Computed values

Calculations on NpCuS2 (space group P21/c) with DFT-LDA yield a magnetic moment of 1.00 μB/atom.